PET-MAD-S 1.6 (machine-learned potential) run on CaCu2S2 (space group P-3m1) finished: conventional cell volume = 85.79 Å³, number of formula units Z = 1
PBEsol run on In3Pt4Pd2Y3 (space group No. 164) finished: volume of the conventional unit cell = 225.8 Å³, number of atoms in the cell = 12
LDA run on AlGaNP (space group No. 160) finished: unit cell volume (hexagonal axes) = 177.6 Å³, number of formula units Z = 3
PBEsol run on SnBe2SiP4 (space group No. 82) finished: cell volume = 287.1 Å³, number of formula units Z = 2
r²SCAN run on Mn2LaSiC (space group No. 63) finished: unit cell volume (Z = 4) = 320.0 Å³, volume per atom = 16.00 Å³
r²SCAN run on Al4Ga2ZnTi3 (space group No. 65) finished: cell volume (Z = 2) = 306.2 Å³, volume per atom = 15.31 Å³
r²SCAN run on LuTbCF2 (space group No. 156) finished: cell volume V = 71.65 Å³, number of atoms in the cell = 5
r²SCAN run on WIn3O6 (space group No. 6) finished: cell volume V (Z = 8) = 1291 Å³, volume per atom = 16.14 Å³